crystal, space group, theory, result
AlPbKO4, I-4, PBE, unit cell volume (14 atoms) 268.9 Å³; volume per atom 19.21 Å³
CrZnO4, Cmcm, PBE, unit cell volume (24 atoms) 301.9 Å³
chalcopyrite GaAgSe2, I-42d, PBE, unit cell volume 413.1 Å³; number of atoms in the cell 16
KHI2, I4/mcm, LDA, unit cell volume 487.4 Å³; number of formula units Z 4
W5NbMo2, Cmmm, optPBE-vdW, unit cell volume 523.9 Å³; number of formula units Z 4
ZrZnBi2O6, P2_1, r2SCAN, unit cell volume 268.2 Å³; number of formula units Z 2; volume per atom 13.41 Å³
Cd5ZnS5Te, P3m1, r2SCAN, unit cell volume 309.2 Å³; number of atoms in the cell 12; volume per atom 25.77 Å³
WCdMg2N4, Pc, r2SCAN, unit cell volume 218.2 Å³; number of formula units Z 2
In5SiS4, I4/m, PET-OMAD-S (machine-learned potential), unit cell volume 429.6 Å³; number of atoms in the cell 20; volume per atom 21.48 Å³
SnThBa3S7, P6_3, r2SCAN, unit cell volume (24 atoms) 768.2 Å³; volume per atom 32.01 Å³
Fe2O3H3Cl, C2/m, r²SCAN+U, unit cell volume 411.1 Å³; number of atoms in the cell 36; volume per atom 11.42 Å³
Sr2GeS3, C2/c, SevenNet-l3i5 (machine-learned potential), unit cell volume (Z = 4) 631.3 Å³